Computed values

When the interface between a-Dy0.9Zr0.1O1.55 and GaN is calculated with r2SCAN with hybrid band edges (remark: a learned potential made the glass; 4f levels left out), the valence band discontinuity (barrier for holes) is 1.068 eV.